First-principles data

| Formula | Space group | System | Theory | Remark | Result |
|---|---|---|---|---|---|
| Cu3AsS4 | Pmn21 | Mg on Cu's site, site 2a at 0 0.16 0, in the growth that favours it most | r²SCAN with HSE06 band edges | further charges may be stable | E_form at the VBM (q = +1) 0.42 eV |
| kappa-Al₂O₃ | - | Ti at the Al position (TiAl), 4a site (0.17, 0.03, 0), most favorable growth conditions for the defect | r²SCAN with HSE06 band edges | - | E_form at the VBM (q = +1) -3.43 eV; E_form at the VBM (q = -1) 7.15 eV; E_form at the VBM (q = -2) 14.64 eV |
| BiScO3 | R3c | N on O's site, in the growth that favours it most | r²SCAN with HSE06 band edges | further charges may be stable | E_form at the VBM (q = +3) 0.11 eV; E_form at the VBM (q = +2) 1.84 eV; E_form at the VBM (q = +1) 2.64 eV; E_form at the VBM (q = 0) 3.77 eV; E_form at the VBM (q = -1) 5.13 eV |
| CrVO4-type InPO4 | Cmcm | Mg on In's site, in the growth that favours it most | r²SCAN with HSE06 band edges | further charges may be stable | E_form at the VBM (q = +1) 2.10 eV; E_form at the VBM (q = 0) 1.22 eV; E_form at the VBM (q = -1) 2.75 eV |
| chalcopyrite Ga₀.₅Al₀.₅P | - | P-on-Ga antisite defect (PGa), Δμ at the growth limit of lowest defect ΔHf | r²SCAN with HSE06 band edges | - | E_form at the VBM (q = +2) -0.52 eV; E_form at the VBM (q = +1) 0.52 eV; E_form at the VBM (q = 0) 2.00 eV; E_form at the VBM (q = -1) 4.03 eV; E_form at the VBM (q = -2) 6.58 eV |
| Cs1 Se3 Tb1 Zn1 | Cmcm, #63 | Zr at the Tb position (ZrTb), Δμ at the growth limit of lowest defect ΔHf | r²SCAN+rVV10 with HSE06 band edges | - | E_form at the VBM (q = +1) -1.46 eV; E_form at the VBM (q = 0) 0.58 eV; E_form at the VBM (q = -1) 3.39 eV |
| Mg1 S1 | F-43m, #216 | vacancy on the Mg sublattice (VMg), Δμ at the growth limit of lowest defect ΔHf | r²SCAN with HSE06 band edges | - | E_form at the VBM (q = +3) 0.74 eV; E_form at the VBM (q = +2) 0.92 eV; E_form at the VBM (q = -1) 4.35 eV; E_form at the VBM (q = -2) 7.01 eV |
| Be1 P4 Si2 Zn1 | I-4, #82 | Al at the Be position (AlBe), Δμ at the growth limit of lowest defect ΔHf | r²SCAN with HSE06 band edges | - | E_form at the VBM (q = +1) -1.02 eV; E_form at the VBM (q = 0) 0.90 eV |